When monoclinic RbCu2S3 [C2/m, No. 12] is calculated with DFT (r2SCAN), the mass that the first step gives off as S is 3.1 %.